First-principles data

orthorhombic CsMgH₃ by r2SCAN+rVV10 => volume of the conventional unit cell (30 atoms) 506.7 Å³
YScAl2N4 (P4mm) by DFT-PBEsol => volume of the conventional unit cell 87.31 Å³, number of formula units Z 1
MgPd2Cu (Fm-3m) by r2SCAN+D3(BJ)-ATM => volume of the conventional unit cell 225.2 Å³, number of atoms in the cell 16
CdZn₄O₅ (I4/mmm, #139) by DFT-HSE06 => volume of the conventional unit cell 210.8 Å³, number of formula units Z 2, volume per atom 10.54 Å³
Ba2AlTe4 (P21/m) by DFT-HSE06 => volume of the conventional unit cell 520.0 Å³, number of formula units Z 2
Ba₂CaSeO₆ (Fm-3m, #225) by AM05 => volume of the conventional unit cell 556.3 Å³, number of formula units Z 4
Ba₂Au₄ZnGaIn₂ (C222, #21) by AM05 => volume of the conventional unit cell (Z = 2) 487.1 Å³
YLa (P-3m1, #164) by DFT-PBEsol => volume of the conventional unit cell (Z = 2) 131.4 Å³, volume per atom 32.84 Å³
Rb₂NiO₂ (I4/mmm, #139) by r2SCANh => volume of the conventional unit cell 225.0 Å³, number of formula units Z 2, volume per atom 22.50 Å³
MoRe₃ (P6₃/mmc, #194) by MACE-MPA-0 (machine-learned potential) => volume of the conventional unit cell (Z = 2) 123.5 Å³
ordered Zn₂MgIn₀.₂₅Ga₀.₇₅ (P-1, #2) by PET-OMAD-S (machine-learned potential) => volume of the conventional unit cell (16 atoms) 271.3 Å³, volume per atom 16.96 Å³
K₂Sn₂TeSe₅ (P1, #1) by MACE-MPA-0 (machine-learned potential) => volume of the conventional unit cell 347.3 Å³, number of formula units Z 1
Sr₄Bi₃ (I-43d, #220) by r2SCAN+rVV10 => volume of the conventional unit cell (Z = 4) 1032 Å³, volume per atom 36.84 Å³
Sc₂RuIr (Fm-3m, #225) by rev-vdW-DF2 => volume of the conventional unit cell 261.2 Å³, number of atoms in the cell 16
HfGeSe (P4/nmm, #129) by DFT-r2SCAN => volume of the conventional unit cell (Z = 2) 113.0 Å³, volume per atom 18.84 Å³
CuB2C8N8 (C2/m) by r2SCAN+rVV10 => volume of the conventional unit cell (38 atoms) 558.6 Å³
Mn₃CoGa₄ (P4/mmm, #123) by DFT-r2SCAN (remark: doubtful) => volume of the conventional unit cell (Z = 1) 107.7 Å³
Li₄Cu₃AgS₄ (I-42m, #121) by PET-OMAD-S (machine-learned potential) => volume of the conventional unit cell (24 atoms) 352.7 Å³
ScAu₂Sn (I4/mmm, #139) by DFT-r2SCAN => volume of the conventional unit cell 156.8 Å³, number of formula units Z 2
TiPt3Li2 (Cmmm) by PET-OMAD-S (machine-learned potential) => volume of the conventional unit cell 163.2 Å³, number of atoms in the cell 12
chromium niobate (CrNbO₄) (P-42₁m, #113) by DFT-r2SCAN => volume of the conventional unit cell (12 atoms) 130.3 Å³
MgMnScO₄ (P4₃, #78) by r2SCAN+U => volume of the conventional unit cell (56 atoms) 630.6 Å³
GePb₈C₃ (P3m1, #156) by rev-vdW-DF2 => volume of the conventional unit cell 317.9 Å³, number of atoms in the cell 12
Cd₂AsI (I-42d, #122) by DFT-PBEsol => volume of the conventional unit cell 526.4 Å³, number of atoms in the cell 16
NaAuTe (Cmcm) by DFT-HSE06 => volume of the conventional unit cell (12 atoms) 369.2 Å³
CaYPt2 (P4/mmm) by DFT-PBEsol => volume of the conventional unit cell (4 atoms) 82.27 Å³
RbBiGeO₄ (P2₁/m, #11) by DFT-r2SCAN => volume of the conventional unit cell (14 atoms) 264.7 Å³
Co₂RuSi₂ (Fmmm, #69) by DFT-r2SCAN => volume of the conventional unit cell 242.1 Å³, number of atoms in the cell 20, volume per atom 12.10 Å³
calcium pyroniobate (Ca₂Nb₂O₇) (P2₁, #4) by MACE-MPA-0 (machine-learned potential) => volume of the conventional unit cell 583.5 Å³, number of formula units Z 4
Mg₅Pt₄Au (P4/mmm, #123) by DFT-r2SCAN => volume of the conventional unit cell 158.4 Å³, number of formula units Z 1
ZrAgZn₄ (F-43m, #216) by DFT-PBEsol => volume of the conventional unit cell 373.2 Å³, number of formula units Z 4, volume per atom 15.55 Å³
monoclinic Sr₂CdWO₆ by DFT-r2SCAN => volume of the conventional unit cell 273.2 Å³, number of atoms in the cell 20